Simulation summary

Formula & Space group & System & Functional & Remark & Result & experimental value \\
\hline
CuSmSb2 & P4/nmm, tetragonal & - & r²SCAN & - & L* (CIELAB colour) 75; color coordinate a* 2; b* 1; colour coordinate C* (CIELAB) 2 & - \\
Er5Sb3 & P6_3/mcm, hexagonal & - & r2SCAN+rVV10 & - & Er 5d orbital occupancy per atom 2.2; Er 5d-band center vs. E_F (occupied states) -2.14 eV; Sb 5s orbital occupancy per atom 1.4; Sb 5s-band center vs. E_F (occupied states) -10.14 eV; Sb 5p orbital occupancy per atom 3.7; Sb 5p-band center vs. E_F (occupied states) -3.41 eV & - \\
ScAsTe3 & Pnma, orthorhombic & temperature: 600, bands: hse06, carriers: holes, doping: 19 & phonons at Γ and the response to a field (r2SCAN+rVV10) & - & static permittivity entered in the AMSET transport calculation 24.2; effective polar-optical-phonon (POP) energy 11 meV & - \\
Cu3Mn & Pm-3m, cubic & - & r²SCAN & - & shear modulus G 53.4 GPa; Young's modulus (Y) 142 GPa; Poisson's ratio ν 0.33; crystal density 8.23 g/cm3; bulk modulus 136 GPa; universal anisotropy index A^U 1.8 & - \\
Ti2SrBaN4 & P4mm, tetragonal & hole transport & r2SCAN + spin-orbit coupling & The undoped crystal's own electrons and holes change the coefficient by 10 μV/K or more up to 10¹⁸ per cm³ at 900 K, and the second set's often at heavier doping and lower temperature too. Those values hang on the gap, and on giving electrons and holes the same relaxation time. r2SCAN usually makes a gap too narrow. HSE06 gives these bands a gap of 1.83 eV & thermoelectric power (TEP) at 300 K with doping of 1e+18 per cubic centimetre 666 μV/K; thermoelectric power (TEP) at 300 K with doping of 1e+19 per cubic centimetre 468 μV/K; thermoelectric power (TEP) at 300 K with doping of 1e+20 per cubic centimetre 278 μV/K; thermoelectric power (TEP) at 300 K with doping of 1e+21 per cubic centimetre 122 μV/K & - \\
NaZr2SbTe2 & R-3m & - & r²SCAN & - & V/N 27.4 Å³/atom & - \\
Zn2AuPt & P4/mmm, tetragonal & - & r²SCAN & metallic, and in good metals electrons carry most of the heat & Pugh's ratio B/G 4.60; compressional wave velocity 3.75 km/s; shear wave velocity 1.54 km/s; average sound velocity 1.74 km/s; T_Debye 211 K; minimum phonon thermal conductivity 0.63 W m-1 K-1 & - \\
L10 IrNb & - & +0.8% (110) biaxial strain & HSE & - & lowest ω_opt(Γ) (< 0 if imaginary) 145.5 cm-1 & - \\
MgSiP2 & Pna2_1, orthorhombic & V_Si & r2SCAN with HSE06 band edges & further charges may be stable & number of unpaired electrons per defect of charge +2 0.00; number of unpaired electrons per defect of charge +1 1; number of unpaired electrons per defect of charge 0 0.00; number of unpaired electrons per defect of charge -3 1; number of unpaired electrons per defect of charge -4 0.00 & - \\
W3SnSe8 & P-3m1, trigonal & - & rVV10 & doubtful: the cell and its end members may not have kept one structure & alloy formation enthalpy from the P-3m1 parent compounds SnSe2 and WSe2 93.82 meV atom⁻¹ & - \\
Rh2Ca3Ba2 & C2/m, monoclinic & - & r²SCAN & - & density of electronic states at ε_F 0.56 per eV per atom & - \\
CaO & P63/mmc & - & r²SCAN & - & E_above_hull 101 meV atom⁻¹; crystal binding energy relative to isolated atoms 5.58 eV atom⁻¹; crystal density 2.84 g/cm3 & CaO (Fm-3m): cohesive energy 1062 kJ/mol, or 5.503 eV per atom (standard enthalpy of atomisation); CaO (lime, cubic, Fm-3m): density 3.3 g/cm³ \\
HfK2H6 & P-62m, hexagonal & Al_Hf & HSE & - & transition level ε(1+/3+) measured from the VBM 1.05 eV; transition level ε(1+/3+) measured down from the CBM 3.83 eV; transition level ε(1-/1+) measured from the VBM 3.10 eV; transition level ε(1-/1+) measured down from the CBM 1.78 eV & - \\
V3Nb2Cu15Se20 & P-42m, tetragonal & - & r²SCAN & - & E_above_hull 0.0 meV atom⁻¹; crystal binding energy relative to isolated atoms 3.98 eV atom⁻¹; crystal density 5.39 g/cm3 & - \\
InBa6Si2 & Immm, orthorhombic & - & r²SCAN & - & number of interstitial electrons per formula unit 0.46 & - \\
Na3SbO4 & P2/c & holes & HSE06 + spin-orbit coupling & The holes are so heavy that they may hop rather than move in bands, which the calculation assumes & thermoelectric power (TEP) at 300 K with doping of 1e+18 per cubic centimetre 808 μV/K; thermoelectric power (TEP) at 300 K with doping of 1e+19 per cubic centimetre 610 μV/K; thermoelectric power (TEP) at 300 K with doping of 1e+20 per cubic centimetre 411 μV/K; thermoelectric power (TEP) at 300 K with doping of 1e+21 per cubic centimetre 212 μV/K & - \\
ZnSnP2 & P31m & S on P's site & the study of a defect (r2SCAN+rVV10, against HSE06's band edges) & - & energy of formation of the defect with the Fermi energy at the gap centre, in the growth limit that favours it -0.34 eV & - \\
TaAgS3 & Cmcm, orthorhombic & - & r2SCAN + spin-orbit coupling & The undoped crystal's own electrons and holes change the coefficient by 10 μV/K or more up to 10¹⁹ per cm³ at 300 K, up to 10²⁰ at 600 K and up to 10²⁰ at 900 K, and the second set's often at heavier doping and lower temperature too. Those values hang on the gap, and on giving electrons and holes the same relaxation time. r2SCAN usually makes a gap too narrow. HSE06 gives these bands a gap of 0.41 eV & Seebeck coefficient S_c of the undoped material at 300 K 86 μV/K; Seebeck coefficient S_c of the undoped material at 600 K 80 μV/K; Seebeck coefficient S_c of the undoped material at 900 K 80 μV/K & - \\
AlZn & R-3m, rhombohedral & - & r²SCAN & - & average volume of zinc atoms by Bader partitioning 15.6 Å³; average volume of aluminum atoms by Bader partitioning 14.9 Å³ & - \\
Ca2Cu2Zn15 & R-3m & - & r²SCAN & - & density of electronic states at ε_F 0.30 per eV per atom & - \\
AlAuBr3Cl & P1, triclinic & - & r2SCAN+rVV10 & - & E_above_hull 70 meV atom⁻¹; crystal binding energy relative to isolated atoms 3.15 eV atom⁻¹; crystal density 4.55 g/cm3; SOC-corrected formation energy -0.917 eV atom⁻¹ & - \\
CaSrTeSe & R3m, rhombohedral & V_Ca, in the growth environment that most promotes this defect & r2SCAN+rVV10 with HSE06 band edges & - & formation energy at the VBM for charge state +2 1.66 eV; formation energy at the VBM for charge state -1 2.53 eV; formation energy at the VBM for charge state -2 3.34 eV & - \\
Rh2BaB2 & I4/mmm, tetragonal & - & r2SCAN + spin-orbit coupling & The undoped crystal's own electrons and holes change the coefficient by 10 μV/K or more up to 10²¹ per cm³ at 300 K, up to 10²¹ at 600 K and up to 10²¹ at 900 K, and the second set's often at heavier doping and lower temperature too. Those values hang on the overlap, and on giving electrons and holes the same relaxation time. r2SCAN can close a real gap & intrinsic conductivity per unit relaxation time (σ/τ) at T = 300 K 190 ×10¹⁸ per Ω m s; intrinsic conductivity per unit relaxation time (σ/τ) at T = 600 K 200 ×10¹⁸ per Ω m s; intrinsic conductivity per unit relaxation time (σ/τ) at T = 900 K 210 ×10¹⁸ per Ω m s & - \\
MoLiCsBr6 & C2, monoclinic & - & r2SCAN+U+rVV10 & - & fully spin-polarised energy range at the top of the valence band 0.29 eV; onset of opposite-spin states above the bottom of the conduction band 1.45 eV & - \\
CdMg5S6 & P31m, trigonal & - & r2SCAN+rVV10 & - & bulk modulus B 61 GPa & - \\
orthorhombic Y4C5(100)/cubic ZnSe(110) interface & - & - & r2SCAN+rVV10 & this method failed a lab check: work of separation & work of separation W_sep 1.02 J/m^2 & - \\
ZnAgCaSi2 & I-4m2, tetragonal & - & MS2 & - & DOS near E_F (about ±0.2 eV) 0.195 states/eV per atom & - \\
GaSH & P-6m2, hexagonal & - & DFT-LDA & - & DOS near E_F (about ±0.2 eV) 0.323 states/eV per atom; Fermi velocity averaged over the Fermi surface 6.908 10⁵ m/s & - \\
cervantite (SbO2) & - & - & r²SCAN & - & highest linear electro-optical (Pockels) coefficient 1.83 pm/V; max. electro-optic FOM (n³r) 20.3 pm/V; max. EO figure of merit n³r/ε_r (ε_r parallel to the field) 1.04 pm/V & - \\
ZnFeC2O6 & P-1, triclinic & for T = 600 K & r2SCAN+U & - & size of cubic forces relative to harmonic forces in per cent for classical thermal motion 17; percentage of the inverse lifetime of heat-carrying phonons due to four-phonon collisions 17; wave-like tunneling share of κ_L in percent 19 & - \\
AsTeS3 & P2_1/c, monoclinic & - & r2SCAN+rVV10 & - & C44 0.5 GPa; C55 14.4 GPa; C66 6.0 GPa; C15 4.4 GPa; C25 2.3 GPa; C35 -1.4 GPa & - \\
Ag4RhSc5 & P4/mmm, tetragonal & - & r²SCAN & - & ħω_p (intraband, unscreened) 4.99 eV; smallest eigenvalue of the unscreened plasma frequency tensor 4.29 eV; lowest-energy plasmon 11.37 eV; localized surface plasmon resonance quality factor −ε_1/ε_2 at 633 nm 0.38; fraction of incident sunlight absorbed by an opaque specimen 41 %; T_vis of a 10 nm film 53 % & - \\